First-principles data

compound; space group; theory; result
Zn3PtIrRhY3; P-6; r2SCAN meta-GGA; "elastic constant (C11) 150 GPa; elastic constant (C12) 85.8 GPa; elastic constant (C13) 101 GPa; elastic constant (C33) 141 GPa; elastic constant (C44) 50.9 GPa"
Ga4RuNiY2; Amm2; r2SCAN meta-GGA; "elastic constant (C11) 139 GPa; elastic constant (C12) 113 GPa; elastic constant (C13) 58.1 GPa; elastic constant (C22) 175 GPa; elastic constant (C23) 76.7 GPa; elastic constant (C33) 121 GPa"
RhHf2Si2; P4/mbm; r2SCAN meta-GGA; "elastic constant (C11) 327 GPa; elastic constant (C12) 122 GPa; elastic constant (C13) 121 GPa; elastic constant (C33) 282 GPa; elastic constant (C44) 133 GPa; elastic constant (C66) 127 GPa"
rubidium tetracyanoplatinate; Imma; r2SCAN meta-GGA; "elastic constant (C11) 17.4 GPa; elastic constant (C12) 10.5 GPa; elastic constant (C13) 10.8 GPa; elastic constant (C22) 52.5 GPa; elastic constant (C23) 20.4 GPa; elastic constant (C33) 41.1 GPa"